Calculated properties

When CsRbNaAs (P63mc) is calculated with r2SCAN+rVV10 shifted to the HSE06 gap, the theoretical absorption onset energy minus bandgap is 0.27 eV, the threshold energy for direct absorption of 10 per micrometer is 1.93 eV, the α_direct at λ = 589 nm is 30 per μm and the η_max of an ideal 0.5 μm thick solar cell (direct transitions only) is 21.6 %.
When CsNaAg2Se2 (P-3m1) is calculated with r2SCAN+rVV10 shifted to the HSE06 gap, the theoretical absorption onset energy minus bandgap is 0.02 eV, the threshold energy for direct absorption of 10 per micrometer is 2.38 eV, the α_direct at λ = 589 nm is 6.2 per μm and the η_max of an ideal 0.5 μm thick solar cell (direct transitions only) is 32.2 %.
We ran r2SCAN+U+rVV10 shifted to the HSE06 gap on CdMnH2Cl8 (C2/m) and found that its theoretical absorption onset energy minus bandgap is 0.29 eV, its threshold energy for direct absorption of 10 per micrometer is 2.67 eV, its α_direct at λ = 589 nm is 0.76 per μm and its η_max of an ideal 0.5 μm thick solar cell (direct transitions only) is 17.8 %.
When AgKO2 (Pmmm) is calculated with r2SCAN shifted to the HSE06 gap, the theoretical absorption onset energy minus bandgap is 0.96 eV, the threshold energy for direct absorption of 10 per micrometer is 3.60 eV, the α_direct at λ = 589 nm is 0.00 per μm and the η_max of an ideal 0.5 μm thick solar cell (direct transitions only) is 2.7 %.
We ran r2SCAN+U+rVV10 shifted to the HSE06 gap on Cs2Hg2NiBr8 (P-1) and found that its theoretical absorption onset energy minus bandgap is 0.36 eV, its threshold energy for direct absorption of 10 per micrometer is 3.57 eV, its α_direct at λ = 589 nm is 0.00 per μm and its η_max of an ideal 0.5 μm thick solar cell (direct transitions only) is 2.6 %.
We ran r2SCAN+rVV10 shifted to the HSE06 gap on K3SnTe3 (P2_1/c) and found that its theoretical absorption onset energy minus bandgap is 0.05 eV, its threshold energy for direct absorption of 10 per micrometer is 2.32 eV and its η_max of an ideal 0.5 μm thick solar cell (direct transitions only) is 20.6 %.
We ran r2SCAN+rVV10 shifted to the HSE06 gap on BaTh2S5 (P21/c) and found that its theoretical absorption onset energy minus bandgap is 0.60 eV, its threshold energy for direct absorption of 10 per micrometer is 3.59 eV, its α_direct at λ = 589 nm is 0.00 per μm and its η_max of an ideal 0.5 μm thick solar cell (direct transitions only) is 3.4 %.
We ran r2SCAN shifted to the HSE06 gap on Ac2CuO4 (I4/mmm) and found that its theoretical absorption onset energy minus bandgap is 0.41 eV, its threshold energy for direct absorption of 10 per micrometer is 2.75 eV, its α_direct at λ = 589 nm is 0.00 per μm and its η_max of an ideal 0.5 μm thick solar cell (direct transitions only) is 14.8 %.
When Na2TlMnO4 (P2/m) is calculated with r2SCAN+U shifted to the HSE06 gap, the theoretical absorption onset energy minus bandgap is 1.08 eV, the threshold energy for direct absorption of 10 per micrometer is 3.92 eV, the α_direct at λ = 589 nm is 0.19 per μm and the η_max of an ideal 0.5 μm thick solar cell (direct transitions only) is 6.4 %.
We ran r2SCAN shifted to the HSE06 gap on IrMgO6Ta (P4_2nm) and found that its theoretical absorption onset energy minus bandgap is 0.01 eV, its threshold energy for direct absorption of 10 per micrometer is 1.69 eV, its α_direct at λ = 589 nm is 6.6 per μm and its η_max of an ideal 0.5 μm thick solar cell (direct transitions only) is 29.6 %.
We ran r2SCAN shifted to the HSE06 gap on MnGeOTe (P21/m) and found that its theoretical absorption onset energy minus bandgap is 0.72 eV, its threshold energy for direct absorption of 10 per micrometer is 2.25 eV, its α_direct at λ = 589 nm is 4.8 per μm and its η_max of an ideal 0.5 μm thick solar cell (direct transitions only) is 13.3 %.
We ran r2SCAN+U shifted to the HSE06 gap on NiO6RuSb (P-31c) and found that its theoretical absorption onset energy minus bandgap is 0.15 eV, its threshold energy for direct absorption of 10 per micrometer is 2.60 eV, its α_direct at λ = 589 nm is 0.00 per μm and its η_max of an ideal 0.5 μm thick solar cell (direct transitions only) is 15.2 %.